Calculated properties

[PBEsol+U+V] KFeSe2 (C2/c), element: Fe: mean U by linear response = 5.24 eV, mean V to the ligands by linear response = 0.36 eV, d share of the valence-band top by PBEsol+U+V = 5 %
[PBEsol+U+V] inverse spinel nickel manganite (Imma), element: Mn: mean U by linear response = 7.61 eV, mean V to the ligands by linear response = 1.11 eV, d share of the valence-band top by PBEsol+U+V = 18 %
[PBEsol+U+V] O3-type sodium chromite, element: Cr: mean U by linear response = 6.27 eV, mean V to the ligands by linear response = 0.95 eV, d share of the valence-band top by PBEsol+U+V = 19 %
[PBEsol+U+V] Sr2CoO3Cl (I4mm), element: Co: mean U by linear response = 6.81 eV, mean V to the ligands by linear response = 1.36 eV, d share of the valence-band top by PBEsol+U+V = 10 %